Formula; Symmetry; Functional; Result
AlPS₄; P222, #16; r2SCAN+rVV10 shifted to the HSE06 gap; "a-axis refractive index at 589 nm 2.14; n (E ∥ b, λ = 589 nm) 2.15; refractive index n_c at 589 nm 2.06"
SnHgTl₂Cl₄; C2/m, #12; r2SCAN+rVV10 shifted to the HSE06 gap; "n (λ = 589 nm, E at 26° to c) 2.38; index of refraction at 47° to the a-axis for a wavelength of 589 nm 2.59; n (E ∥ b, λ = 589 nm) 2.60"
Pb₂LiBrCl₄; C2/m, #12; r2SCAN+rVV10 shifted to the HSE06 gap; "n (λ = 589 nm, E at 24° to c) 2.13; n (E ∥ b, λ = 589 nm) 2.31; index of refraction at 47° to the a-axis for a wavelength of 589 nm 2.32"
BaN₃Br; P2₁/m, #11; r2SCAN shifted to the HSE06 gap; "n (E ∥ b, λ = 589 nm) 1.71; 589 nm index of refraction with vibration direction nearly normal to (001) 1.74; index of refraction at 5° to the a-axis for a wavelength of 589 nm 2.29"